DFT results

cubic YCoGa3 [#221]; r2SCAN; reflectance at 450 nm: 58 %; reflectance at 550 nm: 57 %; reflectance at 633 nm: 55 %; reflectance at 650 nm: 55 %
monoclinic Mg3Pd7P4 [#12]; r2SCAN; reflectance at 450 nm: 43 %; reflectance at 550 nm: 42 %; reflectance at 633 nm: 48 %; reflectance at 650 nm: 50 %
tetragonal Sr2Pd3AuAl4 [#115]; r2SCAN; reflectance at 450 nm: 65 %; reflectance at 550 nm: 73 %; reflectance at 633 nm: 73 %; reflectance at 650 nm: 73 %
orthorhombic HfWCr [#74]; r2SCAN; reflectance at 450 nm: 60 %; reflectance at 550 nm: 65 %; reflectance at 633 nm: 63 %; reflectance at 650 nm: 63 %
monoclinic Cu5Au2Zn4 [#12]; r2SCAN; reflectance at 450 nm: 52 %; reflectance at 550 nm: 70 %; reflectance at 633 nm: 87 %; reflectance at 650 nm: 88 %
rhombohedral Y4RhZn2Al [#166]; r2SCAN; reflectance at 450 nm: 48 %; reflectance at 550 nm: 45 %; reflectance at 633 nm: 50 %; reflectance at 650 nm: 50 %
tetragonal Ni5Zn2Al [#139]; r2SCAN; reflectance at 450 nm: 50 %; reflectance at 550 nm: 60 %; reflectance at 633 nm: 65 %; reflectance at 650 nm: 66 %
Pt6Zn5Ge [Immm]; r2SCAN; reflectance at 450 nm: 45 %; reflectance at 550 nm: 54 %; reflectance at 633 nm: 62 %; reflectance at 650 nm: 64 %